DFT results

formula  symmetry  functional  remark  alloy formation enthalpy from the I4/mcm parent compounds SrTiO$_{3}$ and SrHfO$_{3}$ [meV atom⁻¹]
Sr2HfTiO6  I4/m  HSE06  doubtful: the cell and its end members may not have kept one structure  7.867